When Cs<sub>5</sub>HBr<sub>2</sub>F<sub>2</sub> (space group C2/m, no. 12) is calculated with r2SCAN (remark: doubtful: the cell and its end members may not have kept one structure), the energy of mixing from Cs5HF4 and Cs5HBr4 in the C2/m structure is 40.81 meV/atom.